Computed values

| Compound | Space group | Functional | Remark | Result |
|---|---|---|---|---|
| Co3RuGeSi3 | R3 | r2SCAN | - | unit cell volume (hexagonal axes) 279.0 Å³; number of atoms in the cell 24 |
| monoclinic Hg2Ge2Bi3As | C2, No. 5 | LDA | - | unit cell volume 481.7 Å³; number of atoms in the cell 16; volume per atom 30.11 Å³ |
| Th2C | R-3m | r2SCAN+D4 | - | unit cell volume (hexagonal axes, 9 atoms) 222.4 Å³ |
| Hf3TiO8 | P-4m2 | PBEsol | - | unit cell volume (12 atoms) 126.3 Å³ |
| orthorhombic Ba4ZnCd3Sn4 | Imm2, No. 44 | PBEsol | - | unit cell volume 773.5 Å³; number of formula units Z 2 |
| Ba3Os2RuRh3P6 | F222 | HSEsol | - | unit cell volume (60 atoms) 1157 Å³ |
| orthorhombic Sn4PbS2Se3 | Imm2, No. 44 | HSE06 | - | unit cell volume (20 atoms) 543.5 Å³ |
| orthorhombic H5NBr2 | Imm2, No. 44 | vdW-DF3-opt1 | - | unit cell volume (16 atoms) 245.5 Å³ |
| InLiO | P4/mmm | LDA | - | unit cell volume (Z = 1) 38.02 Å³ |
| hexagonal PdNi | P-6m2, No. 187 | SevenNet-l3i5 (machine-learned potential) | - | unit cell volume 26.80 Å³; number of atoms in the cell 2 |
| YNiSb | F-43m | SevenNet-l3i5+D3(BJ) (machine-learned potential) | - | unit cell volume 248.8 Å³; number of atoms in the cell 12 |
| SnSiO3 | P2/c | r2SCAN | - | unit cell volume (Z = 2) 133.3 Å³ |
| Al3SbAs2 | Imm2 | PBEsol | - | unit cell volume (12 atoms) 298.8 Å³ |
| orthorhombic Ca2BiAsO6 | Cmc2_1, No. 36 | PBEsol | - | unit cell volume 582.1 Å³; number of formula units Z 4 |
| cubic germanium telluride | Fm-3m, No. 225 | PBE | - | unit cell volume 215.8 Å³; number of formula units Z 4 |
| Ta4Cr3RuN4 | I4mm | PBEsol | - | unit cell volume (Z = 2) 265.9 Å³; volume per atom 11.08 Å³ |
| orthorhombic germanium monosulfide | - | r2SCAN-L | - | unit cell volume (8 atoms) 179.0 Å³ |
| monoclinic magnesium acetylide | C2/m, No. 12 | HSE06 | - | unit cell volume (Z = 4) 144.7 Å³ |
| rhombohedral FeCo | R-3m, No. 166 | EAM (force field) | - | unit cell volume (hexagonal axes) 67.74 Å³; number of atoms in the cell 6; volume per atom 11.29 Å³ |
| rhombohedral silver indium selenide | R-3m, No. 166 | LDA | - | unit cell volume (hexagonal axes) 257.2 Å³; number of atoms in the cell 12; volume per atom 21.43 Å³ |
| Ga2AlP3 | I-4m2 | r2SCAN | - | unit cell volume (Z = 2) 246.8 Å³ |
| trigonal Ni5Cu4Ge2Sb | P3m1, No. 156 | MACE-MPA-0 (machine-learned potential) | doubtful: the cells may differ in a second way, such as a distortion that only some of them made, so their differences needn't come from the stated change | unit cell volume (12 atoms) 151.5 Å³ |
| cubic Rb3RhH6 | Fm-3m, No. 225 | HSE06 | - | unit cell volume (40 atoms) 664.1 Å³; volume per atom 16.60 Å³ |
| orthorhombic PNbO4 | Cmmm, No. 65 | PBEsol | - | unit cell volume (Z = 2) 113.3 Å³ |